{"compound": "tetragonal HfMo4N4", "space_group": "I4/m", "method": "PET-OMat-S (machine-learned potential)", "cell volume [Å³]": 200.0, "number of formula units Z": 2}